DFT results

6H-RbMnCl3 was studied in r2SCAN+U+rVV10, where its mean Bader charge on rubidium atoms equals 0.89 e, its mean Bader charge on manganese atoms equals 1.45 e and its mean Bader charge on chlorine atoms equals -0.78 e.
CaLaO2 (I41/amd) was studied in r²SCAN, where its bulk modulus equals 123 GPa.